## Ti2ZnGe in I4/mmm
HSE12 results
unit-cell volume: 121.1 Å³
number of atoms in the cell: 8
volume per atom: 15.14 Å³

## C13H11Br2N2Sb in Cm
BEEF-vdW results
volume of the unit cell (Z = 2): 793.2 Å³

## TaZrF6 in Fm-3m
DFT-PBE results
unit cell volume (32 atoms): 583.8 Å³

## SiSn in Imm2
GFN1-xTB (tight binding) results
cell volume: 540.4 Å³
number of formula units Z: 10

## Cu3Ir in Cmmm
MACE-MPA-0 (machine-learned potential) results
volume of the conventional unit cell: 101.7 Å³
number of atoms in the cell: 8
volume per atom: 12.72 Å³

## beta-Nb2C
DFT-r2SCAN results
cell volume V: 126.5 Å³
number of atoms in the cell: 9
volume per atom: 14.05 Å³

## Mo2TaN3 in R32
PET-MAD-S 1.6 (machine-learned potential) results
unit cell volume (hexagonal axes): 186.1 Å³
number of formula units Z: 3
volume per atom: 10.34 Å³

## Zn4V2O in P-3m1
DFT-r2SCAN results
cell volume: 89.95 Å³
number of atoms in the cell: 7